Compound; Method; Remark; Harmonic phonon specific heat at 500 K [kJ/(kg K)]; Harmonic phonon specific heat at 600 K [kJ/(kg K)]
amorphous Ge18S82; r2SCAN+rVV10; a learned potential made the glass; 0.602; 0.611
amorphous Co70Hf16B14; DFT-r2SCAN; a learned potential made the glass; 0.334; 0.338